Within PBE+D4, Al2AsSb in Pmn21, No. 31 is found to have a unit-cell volume of 207.0 Å³ and a number of formula units Z of 2. Ga2AlP2As in I-4m2 was studied in PET-OMAD-S (machine-learned potential), where its unit-cell volume equals 252.7 Å³ and its number of atoms in the cell equals 12. ordered K0.25Li1.75O in P-43m, No. 215 was studied in DFT-HSE06, where its unit-cell volume equals 118.5 Å³ and its number of atoms in the cell equals 12. Within SevenNet-l3i5 (machine-learned potential), BLiTe2 in P3m1, No. 156 is found to have a unit-cell volume of 91.93 Å³ and a number of formula units Z of 1. Within PBE+D3(BJ), vanadium(IV) sulfide (VS2) in Pa-3, No. 205 is found to have a unit-cell volume of 194.9 Å³, a number of formula units Z of 4 and a volume per atom of 16.25 Å³. C9H11NO5S in P21 was studied in r2SCAN+rVV10, where its unit-cell volume equals 508.1 Å³ and its number of formula units Z equals 2. Within DFT-PBEsol, AlSb in F-43m is found to have a unit-cell volume of 234.7 Å³, a number of formula units Z of 4 and a volume per atom of 29.34 Å³. Within DFT (LDA), SSeSn in P-3m1, No. 164 is found to have a unit-cell volume (6 atoms) of 134.8 Å³. Al6N5P in P3m1 was studied in PBE+D3(BJ), where its unit-cell volume equals 139.8 Å³ and its number of atoms in the cell equals 12. Cs2PdAu2(CN)4 in P-1 was studied in r2SCANh, where its unit-cell volume (Z = 1) equals 296.9 Å³. FeKSe3Zr in P21/m, No. 11 was studied in r2SCAN+rVV10, where its unit-cell volume (Z = 2) equals 297.6 Å³. ordered Sn0.5Si0.5O2 in Cmmm, No. 65 was studied in SevenNet-l3i5 (machine-learned potential), where its unit-cell volume (12 atoms) equals 121.8 Å³. Within r2SCAN+U, vanadium dioxide fluoride (VO2F) in Cmm2, No. 35 is found to have a unit-cell volume of 225.1 Å³ and a number of formula units Z of 4. AgIn3Mg6 in P21/m, No. 11 was studied in DFT-r2SCAN, where its unit-cell volume equals 433.0 Å³, its number of formula units Z equals 2 and its volume per atom equals 21.65 Å³. Within r2SCAN+D4, SiTe in Pnma is found to have a unit-cell volume (8 atoms) of 215.0 Å³. Within DFT-r2SCAN, ordered GaSb0.25As0.75 in P63mc, No. 186 is found to have a unit-cell volume (16 atoms) of 387.6 Å³. Li2O6Si2Zn in P2, No. 3 was studied in MACE-MPA-0 (machine-learned potential), where its unit-cell volume (Z = 1) equals 142.5 Å³. Pb4S5Sn in C2/m, No. 12 was studied in DFT-HSE06, where its unit-cell volume (Z = 2) equals 523.7 Å³ and its volume per atom equals 26.18 Å³. Within DFT-r2SCAN, Ni2In-type CoMnSi in P63/mmc, No. 194 is found to have a unit-cell volume of 70.56 Å³, a number of formula units Z of 2 and a volume per atom of 11.76 Å³. Within r2SCAN+rVV10, PtSeSn in R3, No. 146 is found to have a unit-cell volume (hexagonal axes) of 747.0 Å³ and a number of atoms in the cell of 36. Within DFT-PBE, AsAuEu2 in Fm-3m, No. 225 is found to have a unit-cell volume (16 atoms) of 413.6 Å³. Within DFT-r2SCAN, CSTl2V in P-6m2, No. 187 is found to have a unit-cell volume (Z = 1) of 102.1 Å³ and a volume per atom of 20.42 Å³. L12 LaPd3 was studied in SevenNet-0 (machine-learned potential), where its unit-cell volume equals 75.85 Å³ and its number of atoms in the cell equals 4. CuGeInS4 in Imma, No. 74 was studied in r2SCAN+rVV10, where its unit-cell volume (28 atoms) equals 538.2 Å³. F6NOSb in R3, No. 146 was studied in r2SCAN+rVV10, where its unit-cell volume (hexagonal axes, 27 atoms) equals 354.0 Å³. Within DFT-r2SCAN, Sb2W in C2/m, No. 12 is found to have a unit-cell volume (Z = 4) of 258.5 Å³. LiMo5As4 in I-4 was studied in DFT-r2SCAN, where its unit-cell volume equals 319.2 Å³ and its number of formula units Z equals 2. Within DFT-PBEsol, AgAuSe4SiZn in I-4, No. 82 is found to have a unit-cell volume (16 atoms) of 376.0 Å³. BiI5La2 in C2/m, No. 12 was studied in r2SCAN+D4, where its unit-cell volume equals 1283 Å³, its number of atoms in the cell equals 32 and its volume per atom equals 40.10 Å³. Within r2SCAN+rVV10, GeO5Pb3 in P1, No. 1 is found to have a unit-cell volume of 149.8 Å³ and a number of formula units Z of 1. Zr3Nb3C4 in C2 was studied in DFT-HSE06, where its unit-cell volume equals 278.5 Å³ and its number of formula units Z equals 2. Ge5Se3SnTe3 in Cm, No. 8 was studied in PET-OMat-S (machine-learned potential), where its unit-cell volume equals 648.1 Å³ and its number of formula units Z equals 2.